DFT results

At the r2SCAN meta-GGA level, a randomly mixed alloy of CaSrO (Ca fraction 0.108) (space group Fm-3m) shows a mean nearest neighbour distances (Ca–O) of 2.49 Å and a mean nearest neighbour distances (Sr–O) of 2.57 Å.
At the r2SCAN meta-GGA level, a randomly mixed alloy of Cu2Zn0.5Fe0.5GeS4 (space group I-42m) shows a mean nearest neighbour distances (Zn–S) of 2.35 Å and a mean nearest neighbour distances (Fe–S) of 2.32 Å.
At the r2SCAN meta-GGA level, a randomly mixed alloy of GaPAs (As fraction 0.5) (space group P6_3mc) shows a mean nearest neighbour distances (Ga–P) of 2.37 Å and a mean nearest neighbour distances (Ga–As) of 2.44 Å.
At the r2SCAN meta-GGA level, a random alloy of Sc0.631Y0.369N (space group Fm-3m) shows a mean nearest neighbour distances (Sc–N) of 2.30 Å and a mean nearest neighbour distances (Y–N) of 2.38 Å.
At the r2SCAN meta-GGA level, a randomly mixed alloy of Pt3In0.75Mn0.25 (space group Pm-3m) shows a mean nearest neighbour distances (Pt–In) of 2.83 Å and a mean nearest neighbour distances (Pt–Mn) of 2.79 Å.
According to r2SCAN+rVV10, a randomly mixed alloy of Cu0.75Ag0.25GaTe2 (space group I-42d) has a mean nearest neighbour distances (Cu–Te) of 2.56 Å and a mean nearest neighbour distances (Ag–Te) of 2.73 Å.